First-principles data

Q: What does r2SCAN+U give for Li$_3$FeO$_4$ in No. 121?
A: The mass density is 2.81 g cm⁻³ and the decomposition energy ΔE$_d$ (compound minus competing phases) is 135 meV/atom.

Task: estimate the r2SCAN result for Li2PbGeS4 in I-42m.
Answer: mass density 4.18 g cm⁻³, decomposition energy ΔE$_d$ (compound minus competing phases) -14 meV/atom and E$_{coh}$ per atom 3.66 eV/atom
As measured, it has a density of 4.244 g/cm³ (tetragonal, 173 K, calculated from X-ray cell).

Task: estimate the r2SCAN result for Ba$_2$HfGeO$_6$ in No. 225.
Answer: mass density 7.88 g cm⁻³, decomposition energy ΔE$_d$ (compound minus competing phases) 44 meV/atom and E$_{coh}$ per atom 6.17 eV/atom

Q: What does r2SCAN give for Ti$_2$SnO$_6$ in No. 14?
A: The mass density is 5.17 g cm⁻³, the decomposition energy ΔE$_d$ (compound minus competing phases) is 31 meV/atom and the E$_{coh}$ per atom is 6.11 eV/atom.

Task: estimate the r2SCAN result for NaInF4 in P3.
Answer: mass density 5.32 g cm⁻³ and E$_{coh}$ per atom 4.03 eV/atom

Task: estimate the r2SCAN result for Rb2TeS2 in C2/c.
Answer: mass density 3.62 g cm⁻³, decomposition energy ΔE$_d$ (compound minus competing phases) 21 meV/atom and E$_{coh}$ per atom 2.89 eV/atom

Task: estimate the PBE result for ilmenite-type NaMgCl$_3$.
Answer: mass density 2.15 g cm⁻³, decomposition energy ΔE$_d$ (compound minus competing phases) 10 meV/atom and E$_{coh}$ per atom 3.25 eV/atom

Task: estimate the r2SCAN result for LiAgIn$_2$Se$_4$ in No. 82.
Answer: mass density 5.04 g cm⁻³, decomposition energy ΔE$_d$ (compound minus competing phases) 0 meV/atom and E$_{coh}$ per atom 3.21 eV/atom

Task: estimate the r2SCAN result for K$_2$Pb$_2$O$_3$ in No. 199.
Answer: mass density 5.96 g cm⁻³, decomposition energy ΔE$_d$ (compound minus competing phases) -55 meV/atom and E$_{coh}$ per atom 3.69 eV/atom
Experiment gives it a density of 5.98 g/cm³ (cubic).

Task: estimate the PBEsol result for InBP$_2$ in No. 115.
Answer: mass density 4.444 g cm⁻³, average nearest-neighbor distance ⟨d$_{NN}$⟩ 2.166 Å, cell length a 3.556 Å, lattice parameter c 5.544 Å and average In-site bond length (4 nearest neighbors) 2.480 Å

Q: What does r2SCAN give for BaThAt6 in P-31c?
A: The mass density is 5.87 g cm⁻³ and the decomposition energy ΔE$_d$ (compound minus competing phases) is 7 meV/atom.

Q: What does r2SCAN+U give for MnSbO2F in Cc?
A: The mass density is 4.98 g cm⁻³ and the decomposition energy ΔE$_d$ (compound minus competing phases) is 31 meV/atom.